Within r²SCAN, NiSnSe (Pca21, no. 29) is found to have a theoretical band gap with spin-orbit coupling of 0.00 eV. InClF2 (P42/mnm, no. 136) was studied in r²SCAN, where its mean Bader charge (In) equals 2.08 e, its mean Bader charge (Cl) equals -0.56 e and its mean Bader charge (F) equals -0.76 e. Ca4Ir2PdPtZn2 (Cm, no. 8) was studied in optPBE-vdW, where its density of states within about 0.4 eV of the Fermi level equals 0.370 states/eV per atom and its energy of mixing from Ca2IrPdZn and Ca2IrPtZn in the Imm2 structure equals 0.348 meV/atom. Within r²SCAN with spin–orbit coupling, electrons in Mg2InPN4 (Pmn21, no. 31) is found to have a Seebeck coefficient at 600 K (doping 1e+18 per cm³) of -432 μV/K, a Seebeck coefficient at 600 K (doping 1e+19 per cm³) of -239 μV/K and a Seebeck coefficient at 600 K (doping 1e+20 per cm³) of -86 μV/K. NaSi3As3 (Pbam, no. 55) was studied in r²SCAN, where its theoretical band gap equals 1.69 eV. Sc6MgIr5 (Immm) was studied in r²SCAN, where its plasma frequency equals 2.94 eV, its rms Fermi velocity equals 3.94 ×10⁵ m/s, its resistivity times mean free path equals 25.0 ×10⁻¹⁶ Ω m², its lowest plasma frequency equals 2.74 eV, its highest plasma frequency equals 3.14 eV and its resistivity times mean free path along best axis equals 21.4 ×10⁻¹⁶ Ω m². Within r²SCAN, Ca6Pd2O (P21/c, no. 14) is found to have a formation energy of -1.03 eV/atom. Within r²SCAN, a B dopant on a Si site paired with a C dopant on a Si site (B_Si–C_Si) in α-quartz silicon(IV) oxide (remark: the host may rearrange around B_Si–C_Si(+1)) is found to have a transition level above valence band (+1/0) of 0.03 eV. CuSi2P3 (Cc) was studied in r²SCAN, where its highest polar longitudinal frequency equals 535 cm-1. Y2Rh2Al (Immm) was studied in r²SCAN, where its unscreened plasma energy of free electrons equals 3.72 eV, its least unscreened plasma energy over polarisations equals 2.56 eV, its lowest plasmon equals 12.80 eV, its sunlight absorbed by an opaque piece equals 44 %, its daylight through a 10 nm film equals 33 % and its width of hyperbolic range equals 0.00 eV. A La dopant on a Zr site paired with a Sc dopant on a Hf site (La_Zr–Sc_Hf) in ordered Hf0.5Zr0.5O2 (Pc, no. 7) (an ordered alloy) was studied in PBE0 (remark: the host may rearrange around La_Zr–Sc_Hf(+2); the host may rearrange around La_Zr–Sc_Hf(+1)), where its transition level above valence band (+2/+1) equals 0.77 eV. Within mBEEF, zinc telluride (ZnTe) (-1% biaxial strain in the (001) plane) is found to have an energy relative to the unstrained cell of 0.524 meV/atom and a mean in-plane stress, positive in tension of -0.614 GPa. The (111) surface plane of CaY2Se2S2 (P2/m, no. 10) (S termination above CaY2Se2) was studied in r²SCAN+rVV10, where its surface energy equals 0.59 J/m2. Ba2AgO2F (R-3m, no. 166) was studied in r²SCAN, where its highest polar longitudinal frequency equals 585 cm-1. Within r²SCAN, HoPdZn (P-62m, no. 189) is found to have a rms displacement at 298 K (Ho, c) of 0.096 Å, a rms displacement at 298 K (Ho, perpendicular to c) of 0.094 Å, a rms displacement at 298 K (Pd, c) of 0.113 Å, a rms displacement at 298 K (Pd, perpendicular to c) of 0.099 Å, a rms displacement at 298 K (Zn, c) of 0.110 Å and a rms displacement at 298 K (Zn, perpendicular to c) of 0.111 Å. Within PBEsol, Zn6CAs2 (P-31m) (at 10 GPa) is found to have a density of 6.925 g/cm³, a mean distance to the nearest neighbour of 2.111 Å and a mean distance from the Zn site to its first shell of neighbours of 2.020 Å.